Calculated properties

* KScSeS (R3m): QSGW with the vertex quasiparticle band gap from QSGW including vertex corrections 3.06 eV, vertex-corrected QSGW direct band gap 3.87 eV